Computed values

PET-OMat-S (machine-learned potential) gives gallium (Ga) (R-3m, rhombohedral) a volume of the conventional unit cell (hexagonal axes, 36 atoms) of 823.5 Å³.

PBEsol predicts that GaAuBi2 (R3m) has a unit cell volume (hexagonal axes) of 379.4 Å³ and a number of atoms in the cell of 12.

r2SCAN gives Ti6Bi2N (P-3m1) a cell volume (9 atoms) of 151.0 Å³ and a volume per atom of 16.78 Å³.

PBEsol gives Na3AsS4 (P-421c) a cell volume (16 atoms) of 342.7 Å³.

r2SCAN predicts that AlNiSc (Pnma, orthorhombic) has a unit cell volume of 189.1 Å³ and a number of atoms in the cell of 12.

PET-OMAD-S (machine-learned potential) gives La3Cu2Zn (P4/mmm) a conventional cell volume (Z = 1) of 141.4 Å³.

BLYP predicts that Bi4AuAg3Sr4 (P-43m, cubic) has a unit cell volume of 401.9 Å³ and a number of formula units Z of 1.

r2SCAN gives NiMgSc4 (F-43m, cubic) a conventional cell volume of 2074 Å³ and a number of atoms in the cell of 96.